Simulation summary

r2SCAN+U gives ErVF6 in Fm-3m (remark: 4f levels left out) an E_above_hull of 52 meV atom⁻¹, a density of 4.06 g/cm^3 and a M$_{tot}$ (excl. 4f) of 2 μB per formula unit.
r2SCAN+rVV10 with HSE06 band edges gives the AlP(110)/Bi$_{2}$SiO$_{5}$(110) interface a barrier height for holes going from AlP to Bi$_{2}$SiO$_{5}$ of 1.82 eV.
DFT-PBEsol predicts that a Cd substitutional on Au in cubic gold zinc germanide AuZnGe in F$\bar{4}$3m (1 in 8) has a near-Fermi-level density of states (DOS, window half-width ≈ 0.4 eV) of 0.281 states/eV per atom.
DFT-r2SCAN gives trigonal Ge1 Mg1 O6 Te1 in P$\bar{3}$1c (at 300 K) a cubic force at classical thermal amplitudes (% of harmonic) of 12, a percent 4-phonon contribution to τ⁻¹ of heat-carrying phonons of 3 and a Wigner coherence term as a percentage of total κ$_{L}$ of 3.
r2SCAN+rVV10 gives rhombohedral cesium europium niobium bromide Cs$_{2}$EuNb$_{6}$Br$_{18}$ in R$\bar{3}$ an average Bader volume of Cs of 36.5 Å^3, an average Bader volume of Eu of 20.6 Å^3, an average Bader volume of Nb of 14.8 Å^3 and an average Bader volume of Br of 32.9 Å^3.
DFT-HSE06 gives Cu2InGaTe2Se2 in C2 a calculated direct band gap of 0.98 eV, a calculated fundamental gap including spin–orbit effects of 0.81 eV and a calculated minimum direct band gap with spin-orbit coupling of 0.81 eV.
DFT-r2SCAN gives hexagonal intermetallic ScAg$_{4}$Sn in P6/mmm an enthalpy of formation of -0.14 eV/atom.
DFT-r2SCAN gives nickeline (nickel arsenide) a position of the reflectivity dip of 400 nm and a reflectivity at the dip of 31 %.
DFT-r2SCAN gives hexagonal intermetallic Zr$_{5}$Rh$_{3}$ in P6$_{3}$/mcm a position of the reflectivity dip of 460 nm and a reflectivity at the dip of 50 %.
r2SCAN+U predicts that trigonal rubidium calcium uranium bromide RbCaUBr$_{6}$ in P$\bar{3}$1c has an E_above_hull of 16 meV atom⁻¹ and a density of 3.83 g/cm^3.
r2SCAN+rVV10 predicts that monoclinic lead magnesium tin chloride PbMgSn$_{2}$Cl$_{8}$ in P2/m has an E_above_hull of 77 meV atom⁻¹, an atomisation energy per atom of 3.32 eV/atom, a density of 3.71 g/cm^3 and a formation energy with SOC of -1.424 eV/atom.
r2SCAN and r2SCAN+rVV10 predicts that Ag2GaSbSe4 in I-4 has a n$_{o}$ of 3.021 and an index of refraction for c-polarized light of 3.108.
DFT-r2SCAN gives monoclinic Cu2 Mg1 S3 Se1 Si1 in Cm (at 600 K) a lattice contribution to the thermal conductivity along a within one grain of size 100 nm of 1.5 W/mK, a single-grain lattice thermal conductivity κ$_{l}$ (b axis, 100 nm grain) of 1.8 W/mK and a c-axis lattice thermal conductivity of a single 100 nm grain of 1.4 W/mK.
DFT-r2SCAN predicts that orthorhombic intermetallic Y$_{2}$AgAl$_{3}$ in Fmmm has an electric field gradient V$_{zz}$ at Ag of 9.56 ×10²¹ V/m² and an EFG asymmetry parameter η at the Ag site of 0.02.
DFT-PBEsol predicts that tetragonal intermetallic Nb$_{2}$VPt in P4$_{2}$/mmc (no spin) has a lattice parameter a of 5.042 angstrom, a lattice constant c of 4.990 angstrom, a density of 11.30 g/cm^3 and an average nearest-neighbour interatomic distance of 2.572 angstrom.
r2SCAN+rVV10 predicts that MgO(100) on a RuAl(100) substrate (remark: an idealized interface; this method failed its lab check) has an ion-clamped inverse interfacial capacitance C$_{i}$⁻¹ of -0.6 m²/F and an extra SiO₂-equivalent thickness with electronic screening only of -0.2 angstrom.